{"compound": "anion-first junction between GaInAs2 and underlying Ga3InAs4 held at +0% strain", "method": "GGA-PBEsol", "magnitude of the barrier strain [%]": 1.82}
{"compound": "MgTcO3", "space_group": "R-3, no. 148", "method": "r²SCAN", "magnetic moment [μB per atom]": 0.00}
{"compound": "YGaN2", "space_group": "P3m1", "system": "-1.5% biaxial strain in the (11-20) plane", "method": "HSE06@PBE", "calculated electronic band gap [eV]": 1.92}
{"compound": "LiSnTe2", "space_group": "R-3m, no. 166", "method": "r²SCAN", "V/N [Å3/atom]": 27.7}
{"compound": "CuMnO3", "space_group": "R3c, no. 161", "method": "r²SCAN", "V/N [Å3/atom]": 9.5}
{"compound": "FeAl3O6", "space_group": "Pna2_1, no. 33", "method": "r2SCAN+U", "E_f [eV per atom]": -2.92}
{"compound": "FeMo2O7", "space_group": "C2/c, no. 15", "method": "r2SCAN+U", "E_f [eV per atom]": -1.84}
{"compound": "BeTe", "space_group": "F-43m, no. 216", "method": "GGA-PBE", "directionally averaged hole effective mass (harmonic mean) [m_e]": 0.283}
{"compound": "Na2PdAs2", "space_group": "Cmcm, no. 63", "method": "r²SCAN", "E_f [eV per atom]": -0.53}
{"compound": "Na2AgAs", "space_group": "Cmcm, no. 63", "method": "a calculation of effective masses (r2SCAN on HSE06's structure, without spin-orbit coupling)", "average hole effective mass [m_e]": 0.71, "m*_DOS,e [m_e]": 0.70, "m*_e along the lightest axis [m_e]": 0.13, "maximum directional electron effective mass [m_e]": 1.00, "energy of the next band above the CBM at the same k-point, relative to the CBM [eV]": 0.20, "hole density-of-states effective mass [m_e]": 0.73}
{"compound": "Al2BAs3", "space_group": "I-4m2, no. 119", "system": "(110) in-plane biaxial strain of -0.5%", "method": "GGA-PBEsol", "frequency of the lowest Γ-point optical mode (negative values denote imaginary frequencies) [cm⁻¹]": 78.72, "κ_l,avg (300 K) [W m⁻¹ K⁻¹]": 38.27, "phonon thermal conductivity κ_ph in the plane normal to c at 300 K [W m⁻¹ K⁻¹]": 44.75, "isotropic average of the lattice thermal conductivity tensor at 300 K in the absence of isotopic disorder [W m⁻¹ K⁻¹]": 38.65}
{"compound": "GaAsO4", "space_group": "I4_1md, no. 109", "method": "HSE", "calculated electronic band gap [eV]": 2.39}
{"compound": "AsTeI", "space_group": "C2/m, no. 12", "method": "r2SCAN+rVV10", "E_f [eV per atom]": -0.12}
{"compound": "Sr3UO6", "space_group": "P2_1/c, no. 14", "system": "temperature: 300", "method": "r²SCAN", "max. principal κ_L (300 K, BTE, r2SCAN) [W m⁻¹ K⁻¹]": 1.50, "worst-direction phonon thermal conductivity k_ph at 300 K (Boltzmann transport, r2SCAN) [W m⁻¹ K⁻¹]": 1.48, "ratio of κ_L in the most conductive direction to that in the least conductive at 300 K (Boltzmann transport, r²SCAN)": 1.01, "isotopically pure average lattice thermal conductivity at 300 K (r2SCAN, BTE) [W m⁻¹ K⁻¹]": 1.49, "mode-averaged phonon linewidth normalized by frequency at 300 K with the r2SCAN meta-GGA [%]": 6.3, "off-diagonal share of κ_lat at 300 K with the r2SCAN meta-GGA [%]": 32}
{"compound": "RbAuBr3", "space_group": "I4/mmm, no. 139", "method": "HSE", "calculated electronic band gap [eV]": 0.56}
{"compound": "HfNi2B2C", "space_group": "I4/mmm", "method": "r²SCAN", "E_f [eV per atom]": -0.44}